Computed values

formula & symmetry & theory & result \\
\hline
CrHfN2 & I41/amd & DFT (r2SCAN) & average partial charge on chromium by Bader partitioning 1.42 e; average partial charge on hafnium by Bader partitioning 2.24 e; average partial charge on nitrogen by Bader partitioning -1.83 e \\
GeLaRhSi & P21/m & DFT (r2SCAN) & average partial charge on lanthanum by Bader partitioning 1.48 e; average partial charge on rhodium by Bader partitioning -1.14 e; average partial charge on germanium by Bader partitioning -0.77 e; average partial charge on silicon by Bader partitioning 0.43 e \\
OScY3 & Pm-3m & DFT (r2SCAN) & average partial charge on yttrium by Bader partitioning 0.63 e; average partial charge on scandium by Bader partitioning -0.29 e; average partial charge on oxygen by Bader partitioning -1.59 e \\
B2LaNi5 & Immm & DFT (r2SCAN) & average partial charge on lanthanum by Bader partitioning 1.42 e; average partial charge on nickel by Bader partitioning -0.12 e; average partial charge on boron by Bader partitioning -0.42 e \\
Nb2Si & Pnma & DFT (r2SCAN) & average partial charge on niobium by Bader partitioning 0.69 e; average partial charge on silicon by Bader partitioning -1.38 e \\
AgAuGa2S4 & I-4 & DFT (r2SCAN) & average partial charge on silver by Bader partitioning 0.45 e; average partial charge on gold by Bader partitioning 0.20 e; average partial charge on gallium by Bader partitioning 1.32 e; average partial charge on sulfur by Bader partitioning -0.82 e \\
H2Np2STe & P-3m1 & DFT (r2SCAN) & average partial charge on neptunium by Bader partitioning 1.75 e; average partial charge on hydrogen by Bader partitioning -0.60 e; average partial charge on tellurium by Bader partitioning -1.03 e; average partial charge on sulfur by Bader partitioning -1.28 e \\
AlCrO6Y2 & P21/c & r2SCAN+U & average partial charge on yttrium by Bader partitioning 2.24 e; average partial charge on aluminum by Bader partitioning 2.59 e; average partial charge on chromium by Bader partitioning 1.85 e; average partial charge on oxygen by Bader partitioning -1.48 e \\